Calculated properties

crystal, symmetry, method, remark, result
Hg4CdSe4Te, Imm2, Stillinger-Weber (force field), -, unit cell volume 583.6 Å³; number of formula units Z 2; volume per atom 29.18 Å³
CuNbI6, P-1, r2SCAN+rVV10, -, unit cell volume 561.6 Å³; number of formula units Z 2
Cd2SSe, R3m, PBEsol, -, volume of the conventional unit cell (hexagonal axes) 317.8 Å³; number of atoms in the cell 12
LiCoNiAl4, P4/mmm, r2SCAN, -, cell volume 94.43 Å³; number of formula units Z 1; volume per atom 13.49 Å³
CH4N2Se, P4/nmm, HSE06+D3(BJ), -, unit-cell volume (16 atoms) 189.3 Å³
LiPbCl3, R3c, r2SCAN, -, "conventional cell volume (hexagonal axes, Z = 6) 738.6 Å³"
PbW2Re2O12, Fmmm, r2SCAN, -, cell volume V (68 atoms) 897.6 Å³
Ba2CdTe3, Pnma, r2SCAN, -, cell volume V (24 atoms) 919.2 Å³
NiAs-type baria, P6_3/mmc, PBEsol, -, cell volume V 80.89 Å³; number of atoms in the cell 4
CaGaP, Pnma, r2SCAN, -, volume of the conventional unit cell (12 atoms) 260.8 Å³
CdZn5O6, P3m1, vdW-DF-C09, -, unit-cell volume (12 atoms) 150.1 Å³
NbMo2, Fd-3m, PBEsol, -, volume of the conventional unit cell (Z = 8) 401.7 Å³; volume per atom 16.74 Å³
Pb2HfTiO6, P4mm, PBE+U, -, cell volume 139.3 Å³; number of formula units Z 1; volume per atom 13.93 Å³
Ti3CuZn2, P4/mmm, r2SCAN, -, cell volume V 88.95 Å³; number of atoms in the cell 6; volume per atom 14.82 Å³
BaMg2AgSi, I4mm, r2SCAN, -, unit cell volume 252.3 Å³; number of formula units Z 2
Cd3Mn2Te5, R-3m, MACE-MPA-0 (machine-learned potential), not the ground state, conventional cell volume (hexagonal axes) 818.5 Å³; number of formula units Z 3